ordered Sn0.2Si0.4Ge0.4 in Cm, monoclinic; PET-MAD-S 1.6 (machine-learned potential); volume of the unit cell 477.1 Å³; number of atoms in the cell 20; volume per atom 23.86 Å³
CuMg14BS16 in I-42m; r2SCANh; volume of the unit cell (Z = 2) 1375 Å³